Simulation summary

RbBePO4 [Pna21] by an optimally tuned hybrid (PBE-based) → tuned share of exact exchange at short range 36.7 %, spread of the Wannier function that it's tuned on 1.59 Å²
Hg₃In₂Se₅I₂ [P1] by an optimally tuned hybrid (PBE-based) → tuned share of exact exchange at short range 40.4 %, spread of the Wannier function that it's tuned on 2.64 Å²
Cs₂LiYF₆ [Fm3̄m] by an optimally tuned hybrid (PBE-based) → tuned share of exact exchange at short range 42.2 %, spread of the Wannier function that it's tuned on 1.55 Å²
Zn₃WO₆ [R3] by an optimally tuned hybrid (PBE-based) → tuned share of exact exchange at short range 24.6 %, spread of the Wannier function that it's tuned on 1.02 Å²